Computed values

## SnTaP$_3$O$_{12}$ (R3c)
r2SCAN meta-GGA results
P-site V$_{zz}$: -2.05 ×10²¹ V/m²
P quadrupolar asymmetry parameter η$_Q$: 0.22

## SnTlNaBr$_6$ (P$\bar{3}$1c)
r²SCAN+rVV10 results
Na-site V$_{zz}$: 0.25 ×10²¹ V/m²
Na quadrupolar asymmetry parameter η$_Q$: 0.00
magnitude of the Na quadrupole coupling constant: 0.623 MHz
position of the highest-frequency peak in the sodium NQR spectrum: 0.311 MHz
Tl-site V$_{zz}$: -0.53 ×10²¹ V/m²
Tl quadrupolar asymmetry parameter η$_Q$: 0.00

## Hf$_2$Ra$_3$O$_7$ (I4/mmm)
r2SCAN meta-GGA results
Hf-site V$_{zz}$: -5.45 ×10²¹ V/m²
Hf quadrupolar asymmetry parameter η$_Q$: 0.00
magnitude of the Hf quadrupole coupling constant: 444 MHz
position of the highest-frequency peak in the hafnium NQR spectrum: 95.1 MHz

## RhNiMgSc (P4mm)
r2SCAN meta-GGA results
Sc-site V$_{zz}$: 1.19 ×10²¹ V/m²
Sc quadrupolar asymmetry parameter η$_Q$: 0.00
magnitude of the Sc quadrupole coupling constant: 6.31 MHz
position of the highest-frequency peak in the scandium NQR spectrum: 1.35 MHz
Mg-site V$_{zz}$: 0.23 ×10²¹ V/m²
Mg quadrupolar asymmetry parameter η$_Q$: 0.00

## NiEuAs$_2$ (Cmcm)
r2SCAN meta-GGA results
Eu-site V$_{zz}$: 3.27 ×10²¹ V/m²
Eu quadrupolar asymmetry parameter η$_Q$: 0.38
magnitude of the Eu quadrupole coupling constant: 71.3 MHz
position of the highest-frequency peak in the europium NQR spectrum: 20.8 MHz
Ni-site V$_{zz}$: 2.01 ×10²¹ V/m²
Ni quadrupolar asymmetry parameter η$_Q$: 0.43

## K$_4$RbCs$_3$I$_8$ (R$\bar{3}$m)
r²SCAN+rVV10 results
Cs-site V$_{zz}$: -2.49 ×10²¹ V/m²
Cs quadrupolar asymmetry parameter η$_Q$: 0.45
magnitude of the Cs quadrupole coupling constant: 0.206 MHz
position of the highest-frequency peak in the cesium NQR spectrum: 0.043 MHz
Rb-site V$_{zz}$: -1.33 ×10²¹ V/m²
Rb quadrupolar asymmetry parameter η$_Q$: 0.00

## SnON (C2/m)
r²SCAN+rVV10 results
N-site V$_{zz}$: -11.3 ×10²¹ V/m²
N quadrupolar asymmetry parameter η$_Q$: 0.01
magnitude of the N quadrupole coupling constant: 5.58 MHz
position of the highest-frequency peak in the nitrogen NQR spectrum: 4.20 MHz

## Pd$_4$TiSr$_2$Sb$_3$ (P$\bar{4}$m2)
r2SCAN meta-GGA results
Sr-site V$_{zz}$: -1.77 ×10²¹ V/m²
Sr quadrupolar asymmetry parameter η$_Q$: 0.51
magnitude of the Sr quadrupole coupling constant: 13.1 MHz
position of the highest-frequency peak in the strontium NQR spectrum: 2.13 MHz
Ti-site V$_{zz}$: 0.06 ×10²¹ V/m²
Ti quadrupolar asymmetry parameter η$_Q$: 0.00

## Cd$_2$K$_2$O$_3$ (P2$_1$/c)
r2SCAN meta-GGA results
K-site V$_{zz}$: 3.54 ×10²¹ V/m²
K quadrupolar asymmetry parameter η$_Q$: 0.36
magnitude of the K quadrupole coupling constant: 5.16 MHz
position of the highest-frequency peak in the potassium NQR spectrum: 2.63 MHz
Cd-site V$_{zz}$: 9.27 ×10²¹ V/m²
Cd quadrupolar asymmetry parameter η$_Q$: 0.47

## GaZr$_4$Ge (P4/mcc)
r2SCAN meta-GGA results
Zr-site V$_{zz}$: 6.01 ×10²¹ V/m²
Zr quadrupolar asymmetry parameter η$_Q$: 0.18
magnitude of the Zr quadrupole coupling constant: 25.6 MHz
position of the highest-frequency peak in the zirconium NQR spectrum: 7.63 MHz
Ga-site V$_{zz}$: 7.01 ×10²¹ V/m²
Ga quadrupolar asymmetry parameter η$_Q$: 0.00

## CoLaO$_3$ (Pnma)
r²SCAN+U results
La-site V$_{zz}$: -8.47 ×10²¹ V/m²
La quadrupolar asymmetry parameter η$_Q$: 0.40
magnitude of the La quadrupole coupling constant: 42.2 MHz
position of the highest-frequency peak in the lanthanum NQR spectrum: 8.89 MHz
Co-site V$_{zz}$: 11.2 ×10²¹ V/m²
Co quadrupolar asymmetry parameter η$_Q$: 0.49

## NbZr$_2$Ge$_6$ (C222)
r2SCAN meta-GGA results
Zr-site V$_{zz}$: 1.75 ×10²¹ V/m²
Zr quadrupolar asymmetry parameter η$_Q$: 0.77
magnitude of the Zr quadrupole coupling constant: 7.43 MHz
position of the highest-frequency peak in the zirconium NQR spectrum: 2.04 MHz
Nb-site V$_{zz}$: -3.30 ×10²¹ V/m²
Nb quadrupolar asymmetry parameter η$_Q$: 0.01

## KCeN$_4$H$_8$ (C2/c)
r2SCAN meta-GGA results
K-site V$_{zz}$: 1.65 ×10²¹ V/m²
K quadrupolar asymmetry parameter η$_Q$: 0.55
magnitude of the K quadrupole coupling constant: 2.41 MHz
position of the highest-frequency peak in the potassium NQR spectrum: 1.26 MHz

## ZnPdSr (P6$_3$/mmc)
r2SCAN meta-GGA results
Sr-site V$_{zz}$: -3.13 ×10²¹ V/m²
Sr quadrupolar asymmetry parameter η$_Q$: 0.00
magnitude of the Sr quadrupole coupling constant: 23.1 MHz
position of the highest-frequency peak in the strontium NQR spectrum: 3.84 MHz
Pd-site V$_{zz}$: 5.16 ×10²¹ V/m²
Pd quadrupolar asymmetry parameter η$_Q$: 0.00

## Hf$_4$InS$_8$ (R$\bar{3}$m)
r²SCAN+rVV10 results
In-site V$_{zz}$: -3.50 ×10²¹ V/m²
In quadrupolar asymmetry parameter η$_Q$: 0.00
magnitude of the In quadrupole coupling constant: 65.3 MHz
position of the highest-frequency peak in the indium NQR spectrum: 10.9 MHz

## TlIO$_3$ (R3m)
r2SCAN meta-GGA results
Tl-site V$_{zz}$: -0.44 ×10²¹ V/m²
Tl quadrupolar asymmetry parameter η$_Q$: 0.00
I-site V$_{zz}$: -53.2 ×10²¹ V/m²
I quadrupolar asymmetry parameter η$_Q$: 0.00
magnitude of the I quadrupole coupling constant: 885 MHz
position of the highest-frequency peak in the iodine NQR spectrum: 266 MHz

## SnP$_4$ (P2$_1$/c)
r2SCAN meta-GGA results
Sn-site V$_{zz}$: 9.10 ×10²¹ V/m²
Sn quadrupolar asymmetry parameter η$_Q$: 0.58

## BiCo2BP2O10 (P21/m)
r²SCAN+U results
Bi-site V$_{zz}$: -64.7 ×10²¹ V/m²
Bi quadrupolar asymmetry parameter η$_Q$: 0.36
magnitude of the Bi quadrupole coupling constant: 661 MHz
position of the highest-frequency peak in the bismuth NQR spectrum: 109 MHz
Co-site V$_{zz}$: -7.96 ×10²¹ V/m²
Co quadrupolar asymmetry parameter η$_Q$: 0.91

## Au$_3$Ag$_2$Pt$_2$ (C2/m)
r2SCAN meta-GGA results
Ag-site V$_{zz}$: -3.15 ×10²¹ V/m²
Ag quadrupolar asymmetry parameter η$_Q$: 0.72

## CuPtRhNb (I$\bar{4}$m2)
r2SCAN meta-GGA results
Nb-site V$_{zz}$: -2.25 ×10²¹ V/m²
Nb quadrupolar asymmetry parameter η$_Q$: 0.00
magnitude of the Nb quadrupole coupling constant: 17.4 MHz
position of the highest-frequency peak in the niobium NQR spectrum: 2.90 MHz
Rh quadrupolar asymmetry parameter η$_Q$: 0.00

## SnMo$_4$GeC$_2$ (P$\bar{6}$m2)
r2SCAN meta-GGA results
C-site V$_{zz}$: 0.39 ×10²¹ V/m²
C quadrupolar asymmetry parameter η$_Q$: 0.00

## NiZrHfP (P2$_1$/m)
r2SCAN meta-GGA results
Hf-site V$_{zz}$: 5.96 ×10²¹ V/m²
Hf quadrupolar asymmetry parameter η$_Q$: 0.71
magnitude of the Hf quadrupole coupling constant: 486 MHz
position of the highest-frequency peak in the hafnium NQR spectrum: 98.4 MHz
Zr-site V$_{zz}$: -3.20 ×10²¹ V/m²
Zr quadrupolar asymmetry parameter η$_Q$: 0.52

## La2Pd5Zn4 (Fmmm)
r2SCAN meta-GGA results
La-site V$_{zz}$: -6.94 ×10²¹ V/m²
La quadrupolar asymmetry parameter η$_Q$: 0.90
magnitude of the La quadrupole coupling constant: 34.6 MHz
position of the highest-frequency peak in the lanthanum NQR spectrum: 6.76 MHz
Zn-site V$_{zz}$: -7.08 ×10²¹ V/m²
Zn quadrupolar asymmetry parameter η$_Q$: 0.18

## Au$_2$Rb$_3$CsP$_2$ (Pm)
r²SCAN+rVV10 results
Cs-site V$_{zz}$: -8.00 ×10²¹ V/m²
Cs quadrupolar asymmetry parameter η$_Q$: 0.66
magnitude of the Cs quadrupole coupling constant: 0.663 MHz
position of the highest-frequency peak in the cesium NQR spectrum: 0.136 MHz

## CuRhCa (Imma)
r2SCAN meta-GGA results
Cu-site V$_{zz}$: -5.58 ×10²¹ V/m²
Cu quadrupolar asymmetry parameter η$_Q$: 0.32
magnitude of the Cu quadrupole coupling constant: 29.7 MHz
position of the highest-frequency peak in the copper NQR spectrum: 15.1 MHz

## MoFrCl$_6$ (C2/c)
r²SCAN+U+rVV10 results
Fr-site V$_{zz}$: -5.80 ×10²¹ V/m²
Fr quadrupolar asymmetry parameter η$_Q$: 0.01
Mo-site V$_{zz}$: 14.2 ×10²¹ V/m²
Mo quadrupolar asymmetry parameter η$_Q$: 0.55
magnitude of the Mo quadrupole coupling constant: 7.54 MHz
position of the highest-frequency peak in the molybdenum NQR spectrum: 2.15 MHz

## BiPb$_2$NaCl$_8$ (P2/m)
r²SCAN+rVV10 results
Na-site V$_{zz}$: 0.36 ×10²¹ V/m²
Na quadrupolar asymmetry parameter η$_Q$: 0.01
magnitude of the Na quadrupole coupling constant: 0.914 MHz
position of the highest-frequency peak in the sodium NQR spectrum: 0.457 MHz
Pb-site V$_{zz}$: -7.30 ×10²¹ V/m²
Pb quadrupolar asymmetry parameter η$_Q$: 0.62

## GdPt2 (Fd-3m)
r2SCAN meta-GGA results
Gd-site V$_{zz}$: 0.00 ×10²¹ V/m²

## alpha-Be$_3$N$_2$
r2SCAN meta-GGA results
Be-site V$_{zz}$: 0.27 ×10²¹ V/m²
Be quadrupolar asymmetry parameter η$_Q$: 0.97
magnitude of the Be quadrupole coupling constant: 0.352 MHz
position of the highest-frequency peak in the beryllium NQR spectrum: 0.201 MHz

## Ca2YAg2Al7 (R-3m)
r2SCAN meta-GGA results
Ca-site V$_{zz}$: -0.41 ×10²¹ V/m²
Ca quadrupolar asymmetry parameter η$_Q$: 0.00
magnitude of the Ca quadrupole coupling constant: 0.403 MHz
position of the highest-frequency peak in the calcium NQR spectrum: 0.086 MHz
Y-site V$_{zz}$: 3.65 ×10²¹ V/m²
Y quadrupolar asymmetry parameter η$_Q$: 0.00

## Tl$_2$CsIF$_2$ (P2$_1$/m)
r²SCAN+rVV10 results
Cs-site V$_{zz}$: 8.17 ×10²¹ V/m²
Cs quadrupolar asymmetry parameter η$_Q$: 0.81
magnitude of the Cs quadrupole coupling constant: 0.678 MHz
position of the highest-frequency peak in the cesium NQR spectrum: 0.135 MHz
I-site V$_{zz}$: 8.05 ×10²¹ V/m²
I quadrupolar asymmetry parameter η$_Q$: 0.63

## Mg5Rh2AgIn2 (P4/mbm)
r2SCAN meta-GGA results
Rh-site V$_{zz}$: 2.14 ×10²¹ V/m²
Rh quadrupolar asymmetry parameter η$_Q$: 0.09
Ag-site V$_{zz}$: -4.03 ×10²¹ V/m²
Ag quadrupolar asymmetry parameter η$_Q$: 0.00
In-site V$_{zz}$: -18.4 ×10²¹ V/m²
In quadrupolar asymmetry parameter η$_Q$: 0.16